Computed values

At the r2SCAN+rVV10 level, BaF2(111) covered by Tm2O2S(0001) shows a work of separation (WoS) of 0.67 J/m2, a minimum interfacial distance of 2.13 Å and a potential step due to the interface dipole of 1.30 eV.